DFT results

cubic MgRuIrAl in F-43m, cubic
functional: PET-OMat-S (machine-learned potential)
enthalpy of formation: -0.4 eV atom⁻¹

hexagonal CaRh6Si3As in P-6m2, hexagonal
functional: r2SCAN
enthalpy of formation: -0.9 eV atom⁻¹

rhombohedral KAlSe2 in R-3m, rhombohedral
functional: RPA@r²SCAN
enthalpy of formation: -1.3 eV atom⁻¹

triclinic C13H10ClN3OS in P-1, triclinic
functional: r²SCAN+rVV10
enthalpy of formation: -0.1 eV atom⁻¹

CaB2SeO6 in P32, no spin
functional: r2SCAN
enthalpy of formation: -2.3 eV atom⁻¹

monoclinic CsTlPbS2 in C2/m, monoclinic
functional: r²SCAN+rVV10
enthalpy of formation: -0.8 eV atom⁻¹

tetragonal YPt2Cu in P4/mmm, tetragonal
functional: N12
enthalpy of formation: -0.8 eV atom⁻¹

orthorhombic Co2O3 in Pbcn, orthorhombic
functional: r2SCAN
enthalpy of formation: -1.3 eV atom⁻¹

tetragonal MgNi4As2 in P4_2/mnm, tetragonal
functional: r2SCAN
enthalpy of formation: -0.3 eV atom⁻¹

monoclinic Tl2PrSmS4 in P2/m, monoclinic
functional: r²SCAN+rVV10
enthalpy of formation: -1.7 eV atom⁻¹

triclinic Sn5O2(PO4)2 in P-1, triclinic
functional: r2SCAN
enthalpy of formation: -1.9 eV atom⁻¹

monoclinic Rh4Pt3Sn in C2/m, monoclinic
functional: r2SCAN
enthalpy of formation: -0.1 eV atom⁻¹

monoclinic PbHo2Te4 in P2/m, monoclinic
functional: r2SCAN
enthalpy of formation: -1.3 eV atom⁻¹

monoclinic La2AgAuO6 in Pm, monoclinic
functional: MACE-MPA-0 (machine-learned potential)
enthalpy of formation: -2.0 eV atom⁻¹

hexagonal Co2Al5 in P6_3/mmc, hexagonal
functional: PBE
enthalpy of formation: -0.5 eV atom⁻¹
lab value: formation enthalpy -70 kcal/mol (298 K)

orthorhombic BaRhAs2 in Fmm2, orthorhombic
functional: r2SCAN
enthalpy of formation: -0.9 eV atom⁻¹

Ba3SrFe2O9 in P-3m1
functional: TM
remark: doubtful: it includes the strain energy of another functional's geometry
enthalpy of formation: -2.2 eV atom⁻¹

tetragonal In5CN4 in I4/m, tetragonal
functional: PET-OMAD-S (machine-learned potential)
enthalpy of formation: 0.4 eV atom⁻¹

Mg3CdS4 in Pm-3m
functional: r²SCAN+rVV10
enthalpy of formation: -1.4 eV atom⁻¹

PrPaC2 in R-3m
functional: HSE06
enthalpy of formation: -0.4 eV atom⁻¹

orthorhombic Mo3Rh4Co in Cmm2, orthorhombic
functional: r²SCAN+rVV10
enthalpy of formation: 0.0 eV atom⁻¹

tetragonal ordered Al0.5Ga0.5N in P-4m2, tetragonal
functional: LDA
remark: doubtful: it includes the strain energy of another functional's geometry
enthalpy of formation: -1.2 eV atom⁻¹

orthorhombic BaPdAs2 in Cmcm, orthorhombic
functional: r2SCAN
enthalpy of formation: -0.9 eV atom⁻¹

tetragonal La3Nb2P2N4 in I4/mmm, tetragonal
functional: r2SCAN
enthalpy of formation: -1.5 eV atom⁻¹